With MACE-MPA-0 (machine-learned potential), we obtain for CaMgLa2 in P4mm, #99 a unit cell volume of 139.7 Å³, a number of formula units Z of 1 and a volume per atom of 34.92 Å³.
Calculations on SnSi4C5 in R3m, #160 with DFT (PBEsol) yield a unit cell volume (hexagonal axes) of 342.0 Å³ and a number of formula units Z of 3.
With DFT (PBE), we obtain for chalcopyrite zinc germanium arsenide in I-42d, #122 a unit cell volume (16 atoms) of 379.7 Å³.
Calculations on praseodymium cobaltite in Cmcm, #63 with r2SCAN+U yield a unit cell volume (Z = 12) of 883.8 Å³ and a volume per atom of 14.73 Å³.
Calculations on Ba2IrNbO6 in Fm-3m, #225 with HSE06 hybrid DFT yield a unit cell volume (40 atoms) of 527.6 Å³.
Calculations on AgLiSn2Br6 in R3 with r2SCAN meta-GGA yield a unit cell volume (hexagonal axes) of 950.6 Å³ and a number of atoms in the cell of 30.
Calculations on NaAg2ZnF6 in P21/c, #14 with r2SCAN meta-GGA yield a unit cell volume (Z = 2) of 258.2 Å³.
With GFN1-xTB (tight binding), we obtain for GaAlP2 in Cm, #8 a unit cell volume of 526.3 Å³ and a number of formula units Z of 6.
Calculations on HfNbN2 in P2/m with DFT (PBEsol) yield a unit cell volume (4 atoms) of 43.63 Å³.
With EAM (force field), we obtain for Pt in Fm-3m a unit cell volume of 60.24 Å³ and a number of atoms in the cell of 4.
Calculations on LaB3C3 in R3m, #160 with r2SCAN meta-GGA yield a unit cell volume (hexagonal axes) of 210.9 Å³, a number of formula units Z of 3 and a volume per atom of 10.04 Å³.
With r2SCAN+rVV10, we obtain for CeOBr in P63/mmc a unit cell volume (6 atoms) of 128.7 Å³ and a volume per atom of 21.45 Å³.